Simulation summary

Task: estimate the DFT (LDA) result for As3 In4 P1 (P3m1).
Answer: unit-cell volume (8 atoms) 215.6 Å³

Task: estimate the DFT-r2SCAN result for Tl2Au4Se3 (Pmmn).
Answer: unit-cell volume (18 atoms) 470.7 Å³

Task: estimate the DFT-r2SCAN result for Cu1 Si2 Ti2 (P4/mbm).
Answer: unit-cell volume (Z = 2) 141.7 Å³

Task: estimate the DFT-HSE06 result for chalcopyrite CuAlSe2 (I-42d).
Answer: unit-cell volume (Z = 4) 350.9 Å³

Q: What does DFT-r2SCAN give for Eu1 Pd1 Pt1 (Cmcm)?
A: The unit-cell volume (Z = 8) is 467.5 Å³ and the volume per atom is 19.48 Å³.

Q: What does DFT-PBEsol give for Fe1 Ta1 V1 (Imma)?
A: The unit-cell volume (Z = 4) is 160.9 Å³.

Q: What does DFT (LDA) give for Al1 B1 N2 (P-6m2)?
A: The unit-cell volume is 42.91 Å³, the number of formula units Z is 1 and the volume per atom is 10.73 Å³.

Q: What does rigid-ion Morse (force field) give for SrLi2O2 (I41/amd)?
A: The unit-cell volume is 277.5 Å³, the number of formula units Z is 4 and the volume per atom is 13.88 Å³.